Calculated properties

When InAl3Hg2Te8 (C2, no. 5) is calculated with DFT-PBEsol, the unit cell volume is 908.2 Å³ and the number of formula units Z is 2.
When CaCm(PO4)2 (P-1, no. 2) is calculated with DFT (r2SCAN), the volume of the conventional unit cell is 284.4 Å³ and the number of atoms in the cell is 24.
We ran DFT (r2SCAN) on CuW3 (Pm-3n, no. 223) and found that its unit cell volume (8 atoms) is 119.3 Å³.
When La2Ba2TeS3 (Cm, no. 8) is calculated with DFT-PBEsol, the cell volume is 472.8 Å³ and the number of formula units Z is 2.
When Bi2PbMg (P4/mmm, no. 123) is calculated with PET-OMat-S (machine-learned potential), the volume of the conventional unit cell is 118.6 Å³, the number of formula units Z is 1 and the volume per atom is 29.66 Å³.
When Lu3O8 (P-62m, no. 189) is calculated with hybrid DFT (HSE06), the cell volume is 159.5 Å³, the number of atoms in the cell is 11 and the volume per atom is 14.50 Å³.
We ran DFT (r2SCAN) on GaAg2Sr (R-3m, no. 166) and found that its unit cell volume (hexagonal axes) is 292.8 Å³ and its number of atoms in the cell is 12.
We ran hybrid DFT (HSE06) on Sn3InNi4Cu8 (I4mm, no. 107) (remark: doubtful: it relaxed to a cell whose proportions differ from the given one's by over 8%) and found that its volume of the conventional unit cell (Z = 2) is 439.2 Å³.
When Cr5Ti3 (Im-3m, no. 229) is calculated with MACE-MPA-0 (machine-learned potential), the unit-cell volume is 213.7 Å³ and the number of atoms in the cell is 16.
When La2YbNi2 (Cmmm) is calculated with DFT (r2SCAN), the unit cell volume is 254.5 Å³ and the number of formula units Z is 2.
We ran DFT (r2SCAN) on TaInF6 (R-3m, no. 166) and found that its conventional cell volume (hexagonal axes) is 406.1 Å³ and its number of atoms in the cell is 24.
When BaMgIn3 (I4mm) is calculated with hybrid DFT (HSE06), the cell volume is 297.0 Å³ and the number of formula units Z is 2.
When CdAg2SiSe4 (I-4, no. 82) is calculated with MACE-MPA-0 (machine-learned potential), the conventional cell volume (Z = 2) is 426.2 Å³.
We ran BLYP on NiLaCa (I4mm, no. 107) and found that its unit-cell volume (Z = 2) is 171.1 Å³.
We ran rVV10 on CrSBr (Pmmn, no. 59) and found that its cell volume V is 135.1 Å³ and its number of formula units Z is 2.
We ran r2SCAN+rVV10 on TaLi3S4 (P-43m, no. 215) and found that its unit cell volume is 216.0 Å³ and its number of formula units Z is 1.
We ran SCAN on CdI2-type VCl2 and found that its unit cell volume (Z = 1) is 66.33 Å³.
When Mg6RhIn2 (P-62m) is calculated with DFT (r2SCAN), the volume of the unit cell (Z = 1) is 186.1 Å³.
When Sn4GeS3Te2 (R3m, no. 160) is calculated with DFT (r2SCAN), the cell volume V (hexagonal axes, 30 atoms) is 812.7 Å³.
When Cu4CdCaO6 (Pmm2, no. 25) is calculated with hybrid DFT (HSE06), the unit cell volume (12 atoms) is 145.7 Å³.
We ran PET-MAD-S 1.6 (machine-learned potential) on MgSb2 (P21/m) (remark: doubtful: it relaxed to a cell whose proportions differ from the given one's by over 8%) and found that its unit-cell volume is 182.3 Å³ and its number of formula units Z is 2.
When ZrCu (R-3m, no. 166) is calculated with revPBE, the cell volume V (hexagonal axes, 6 atoms) is 110.6 Å³.
When LuCa2I6 (P2/m, no. 10) is calculated with r2SCAN+rVV10, the conventional cell volume (18 atoms) is 694.4 Å³.
When SiTeO4 (Cmmm, no. 65) is calculated with SevenNet-l3i5 (machine-learned potential), the unit cell volume is 131.4 Å³ and the number of formula units Z is 2.